At the r2SCAN+U+rVV10 level, Cl12 Cs4 Fe1 Sb1 in P4/mmm shows a hydrostatic pressure coefficient of the energy gap of -55.0 meV/GPa, a calculated bandgap volume deformation potential αV of 0.80 eV, a logarithmic derivative of the magnetic moment with respect to volume of 0.02 and a modulus of hydrostatic compression of 14.6 GPa.